Calculated properties

C12H10Br2FeN2O6 (No. 14)
functional: r2SCAN+rVV10
mean atomic volume: 10.6 A^3/atom

NiMo0.75W0.25O4 (No. 13), random-alloy phase
functional: r2SCAN+U
mean atomic volume: 10.6 A^3/atom

MgCd5S2Te4 (No. 156), at a pressure of 6 GPa
functional: r2SCAN
mean atomic volume: 28.3 A^3/atom

V6InGa (Pm-3)
functional: r2SCAN
mean atomic volume: 15.0 A^3/atom